Simulation summary

Q: What does r2SCAN give for LiHf₂Ti [P4/mmm]?
A: The unit cell volume is 79.41 Å³, the number of formula units Z is 1 and the volume per atom is 19.85 Å³.

Task: estimate the MACE-MPA-0 (machine-learned potential) result for Ti2WN3 [P-3m1].
Answer: cell volume 58.58 Å³, number of formula units Z 1 and volume per atom 9.764 Å³